CsNaCoBr4 [P21/m] | r2SCAN+U+rVV10 | mean Bader charge on cesium atoms 0.86 e | mean Bader charge on sodium atoms 0.89 e | mean Bader charge on cobalt atoms 1.06 e | mean Bader charge on bromine atoms -0.70 e
YbMnSb2 [P4/nmm] | r2SCAN | mean Bader charge on ytterbium atoms 1.41 e | mean Bader charge on manganese atoms 0.55 e | mean Bader charge on antimony atoms -0.98 e
Y3S4 [Cmmm] | r2SCAN | mean Bader charge on yttrium atoms 1.93 e | mean Bader charge on sulfur atoms -1.44 e
CeAuN [P4/nmm] | r2SCAN | mean Bader charge on cerium atoms 1.97 e | mean Bader charge on gold atoms -0.56 e | mean Bader charge on nitrogen atoms -1.42 e
K2Cr2NpS6 [C2/m] | r2SCAN | mean Bader charge on potassium atoms 0.82 e | mean Bader charge on chromium atoms 1.41 e | mean Bader charge on neptunium atoms 2.01 e | mean Bader charge on sulfur atoms -1.08 e
TiMn3Ga2C2 [P3m1] | r2SCAN | mean Bader charge on titanium atoms 1.41 e | mean Bader charge on manganese atoms 0.84 e | mean Bader charge on gallium atoms -0.46 e | mean Bader charge on carbon atoms -1.51 e
ScTi3Ga3 [P63/m] | r2SCAN | mean Bader charge on scandium atoms 1.42 e | mean Bader charge on titanium atoms 0.67 e | mean Bader charge on gallium atoms -1.14 e
HfMn6Si6 [P6/mmm] | r2SCAN | mean Bader charge on hafnium atoms 1.66 e | mean Bader charge on manganese atoms 0.14 e | mean Bader charge on silicon atoms -0.42 e